DFT results

r2SCAN+rVV10 shifted to the HSE06 gap gives tetragonal AuCl6Cs2Cu (I4/mmm) an onset of direct absorption at 10 per μm of 0.91 eV and an efficiency of an ideal solar cell 0.5 μm thick by direct absorption of 26.3 %.

r2SCAN shifted to the HSE06 gap predicts that cubic Al5In3O12 (Ia-3d) has an onset of direct absorption at 10 per μm of 5.23 eV, a direct absorption at 589 nm of 0.00 per μm and an efficiency of an ideal solar cell 0.5 μm thick by direct absorption of 0.0 %.